Simulation summary

CsMnUTe3 (Cmcm, #63) / r2SCAN+rVV10 / energy above the ground-state hull 0.0 meV atom⁻¹ / E_coh 4.03 eV atom⁻¹ / density of states at the Fermi level 0.25 per eV per atom / unenhanced Sommerfeld coefficient γ 3.48 mJ/(mol K²) / mass density 6.05 g cm⁻³ / formation energy per atom including spin-orbit coupling -1.047 eV atom⁻¹
PdPtAl2 (P2_1, #4) / r²SCAN / energy above the ground-state hull 0.0 meV atom⁻¹ / E_coh 5.27 eV atom⁻¹ / density of states at the Fermi level 0.20 per eV per atom / unenhanced Sommerfeld coefficient γ 1.88 mJ/(mol K²) / mass density 10.22 g cm⁻³ / formation energy per atom including spin-orbit coupling -1.018 eV atom⁻¹
IrNi6Cu3Ag2 (Immm) / PBEsol+DMFT / Sommerfeld coefficient γ 85.92 mJ/(mol K²)
WSi (P4/nmm, #129) / r²SCAN / lowest optical-branch frequency at the BZ center (negative for an imaginary mode) 172.8 cm⁻¹ / average linear thermal expansion coefficient at 300 K 5.684 ×10⁻⁶ K⁻¹ / CTE perpendicular to c at 300 K 5.705 ×10⁻⁶ K⁻¹ / α_c at 300 K 5.644 ×10⁻⁶ K⁻¹ / Grüneisen parameter at 300 K 1.664 / constant-pressure heat capacity (Cp) at 300 K 44.52 J/(mol K)
NdAsS (Pnma, #62) / r²SCAN / energy above the ground-state hull 0.0 meV atom⁻¹ / density of states at the Fermi level 0.005 per eV per atom / unenhanced Sommerfeld coefficient γ 0.033 mJ/(mol K²) / mass density 6.11 g cm⁻³
Mn2FeZnC (P4/mmm, #123) / r²SCAN / energy above the ground-state hull 38 meV atom⁻¹ / E_coh 4.09 eV atom⁻¹ / density of states at the Fermi level 0.36 per eV per atom / unenhanced Sommerfeld coefficient γ 4.20 mJ/(mol K²) / mass density 6.75 g cm⁻³
Ba3HfSe5 (C2/c, #15) / PET-MAD, harmonic, at constant volume, on a structure that the potential relaxed and DFT didn't / harmonic heat capacity at 298 K by a learned potential 218.7 J/(mol K)
Ba2RhPd4Sb3 (P-4m2) / r²SCAN / energy above the ground-state hull 119 meV atom⁻¹ / E_coh 4.03 eV atom⁻¹ / density of states at the Fermi level 0.73 per eV per atom / unenhanced Sommerfeld coefficient γ 17.3 mJ/(mol K²) / mass density 8.28 g cm⁻³ / formation energy per atom including spin-orbit coupling -0.671 eV atom⁻¹
Ti3Co2Al (P4/mmm) / r²SCAN / energy above the ground-state hull 48 meV atom⁻¹ / E_coh 4.90 eV atom⁻¹ / density of states at the Fermi level 0.56 per eV per atom / unenhanced Sommerfeld coefficient γ 7.98 mJ/(mol K²) / mass density 5.59 g cm⁻³
Ti2TeS2 (P2_1/m, #11) / r²SCAN / energy above the ground-state hull 53 meV atom⁻¹ / E_coh 4.87 eV atom⁻¹ / density of states at the Fermi level 0.39 per eV per atom / unenhanced Sommerfeld coefficient γ 4.55 mJ/(mol K²) / mass density 4.40 g cm⁻³ / formation energy per atom including spin-orbit coupling -1.356 eV atom⁻¹
SrLaCuTe2S (Cmcm, #63) / r2SCAN+rVV10 / phonon entropy at 50 K 42.6 J/(mol K) / phonon entropy at 100 K 108.6 J/(mol K) / phonon entropy at 200 K 198.0 J/(mol K) / phonon entropy at 298 K 255.0 J/(mol K) / phonon entropy at 600 K 358.2 J/(mol K) / phonon entropy at 1000 K 433.8 J/(mol K)
Cs2YbCuCl6 (Fm-3m, #225) / r2SCAN+rVV10 / energy above the ground-state hull 0.0 meV atom⁻¹ / E_coh 3.71 eV atom⁻¹ / density of states at the Fermi level 0.55 per eV per atom / unenhanced Sommerfeld coefficient γ 12.9 mJ/(mol K²) / mass density 4.40 g cm⁻³ / formation energy per atom including spin-orbit coupling -2.137 eV atom⁻¹
MgZrAuAg (F-43m, #216) / GGA-PBEsol / lowest optical-branch frequency at the BZ center (negative for an imaginary mode) 84.53 cm⁻¹ / average linear thermal expansion coefficient at 300 K 11.77 ×10⁻⁶ K⁻¹ / Grüneisen parameter at 300 K 1.903 / constant-pressure heat capacity (Cp) at 300 K 98.52 J/(mol K) / S(298.15 K) 161.08 J/(mol K)
MgCoGe2 (Cmcm, #63) / r²SCAN / energy above the ground-state hull 63 meV atom⁻¹ / E_coh 3.67 eV atom⁻¹ / density of states at the Fermi level 0.33 per eV per atom / unenhanced Sommerfeld coefficient γ 3.16 mJ/(mol K²) / mass density 6.30 g cm⁻³
Ti2WPt3 (P3m1) / PBEsol+DMFT / Sommerfeld coefficient γ 22.470 mJ/(mol K²)
PdTi4Se8 (R-3m, #166) / r²SCAN / energy above the ground-state hull 76 meV atom⁻¹ / E_coh 4.44 eV atom⁻¹ / density of states at the Fermi level 0.44 per eV per atom / unenhanced Sommerfeld coefficient γ 13.4 mJ/(mol K²) / mass density 5.35 g cm⁻³